Calculations on orthorhombic Cu4 Ge1 Se4 Si1 Te4 Zn2 [Amm2] with MACE-MPA-0 (machine-learned potential) yield a volume of the conventional unit cell of 800.8 Å³, a number of formula units Z of 2 and a volume per atom of 25.03 Å³. With DFT-r2SCAN, we obtain for rhombohedral Cr1 Li1 Se2 [R-3m] a volume of the conventional unit cell (hexagonal axes) of 222.8 Å³ and a number of formula units Z of 3.